DFT results

r²SCAN gives a neutral As-on-Bi antisite in SrBiAs (space group Cmcm) (30-atom cell) (remark: doubtful: the cells may differ in a second way, such as a distortion that only some of them made, so their differences needn't come from the stated change) a maximum displacement of a host atom from its unrelaxed position of 0.293 angstrom.
r²SCAN gives neutral carbon at an interstitial site in NiCu11Sn4 (space group Pmm2) (32-atom cell) a maximum displacement of a host atom from its unrelaxed position of 0.170 angstrom.